Calculated properties

With r2SCAN, we obtain for NbMo2Cr (space group F-43m, #216) a net spin moment of 0.2 Bohr magnetons per atom.